With r2SCAN, we obtain for PdIrMg4Si2 [P-6m2] an interband ε2 (0.5 eV) of 11, an interband ε2 (0.75 eV) of 14, an interband ε2 (1 eV) of 13, an interband ε2 (1.25 eV) of 12, an interband ε2 (1.5 eV) of 12 and an interband ε2 (2 eV) of 17.